Simulation summary

* Fe3CoAl4 [P4/mmm]: r²SCAN total moment μ_tot 0.00 μB per formula unit